First-principles data

We ran EAM (force field) on Ta2W (I4/mmm) (remark: without LO-TO splitting) and found that its highest Γ-point phonon frequency is 161 cm⁻¹.
When Na2SiO3 (Cmc21) is calculated with DFT-r2SCAN, the maximum phonon wavenumber is 1108 cm⁻¹, the zone-center wavenumber ν_LO of the highest longitudinal mode is 1108 cm⁻¹, the ⟨ω_ph⟩ is 408 cm⁻¹, the Debye temperature θ_D from the average phonon frequency is 782 K, the largest phonon DOS gap is 150 cm⁻¹ and the energy of zero-point lattice vibrations is 75.8 meV per atom.